{"formula": "YAgZnP2", "sg": "P3m1", "case": "gap: HSE06, wavelength: 589, thickness: 500", "xc": "an independent-particle absorption spectrum (r2SCAN, shifted to HSE06's gap)", "calculated absorption onset relative to the band gap [eV]": 0.42, "difference in optical absorption threshold between polarizations [eV]": 0.02, "optical absorption coefficient α at 589 nm [per μm]": 16.97, "theoretical maximum solar cell efficiency for a film 500 nm thick [%]": 21.4, "real refractive index (589 nm)": 4.96, "refractive-index anisotropy at 589 nm": 0.272}
{"formula": "Cu3AlGa2O6", "sg": "C2/m", "xc": "PET-OMAD-S (machine-learned potential)", "volume per atom [Å³ per atom]": 11}